Simulation summary

## USiS [P4/nmm]
r²SCAN results
remark: the magnetic order is undecided
net magnetic moment: 0.00 μB per formula unit

## Lu8Y7MoO24 [P-3m1]
r²SCAN0 results
magnetic moment: 0.00 μB per formula unit

## BaSr₂InN (barium strontium indium nitride) [P4/mmm]
r²SCAN+rVV10 results
total spin moment: 0.00 μB per formula unit

## RbLaW₂O₈ (rubidium lanthanum tungsten oxide) [P4/nnc]
HSE06 results
net magnetic moment: 0.00 μB per formula unit

## Ce₂N (cerium nitride) [R3̄m]
r²SCAN results
net magnetic moment: 0.00 μB per formula unit

## TaCrC [R-3m]
r²SCAN results
net moment per formula unit: 0.00 μB

## Co-Fe compound CoFe [Amm2]
PBEsol results
net moment: 4.34 μB per formula unit

## Ag₄Ta₃SbO₁₂ [R3̄]
r²SCAN results
net moment: 0.00 μB/formula unit

## KNiCrF6 [F-43m]
r²SCAN+U results
net magnetic moment: 5.00 μB per formula unit

## Li₂CdSnTe₄ (lithium cadmium tin telluride) [I4̄2m]
r²SCAN+rVV10 results
net magnetic moment per formula unit: 0.00 μB

## NiPtF₆ (nickel platinum fluoride) [P312]
HSE06 results
remark: another spin order may be lower
total magnetic moment: 2.0 μB/formula unit

## VMoCo4 [C2/m]
revPBE results
remark: another spin order may be lower
magnetic moment per formula unit: 3.28 μB